When CIN (R3m) (at 2 GPa) is calculated with rVV10, the lowest ω_opt(Γ) (< 0 if imaginary) is 162.7 cm-1.

We ran GGA-PBEsol on AgAuSn8 (C222) and found that its cell volume per atom is 25 Å³ per atom.

We ran r²SCAN on Ca2PtO4 (Pbam) and found that its constant-volume specific heat (Cv, 298 K) is 0.400 J/(g K).

We ran r2SCAN+U on MgV3O6 (P1) and found that its E_f is -2.5 eV atom⁻¹.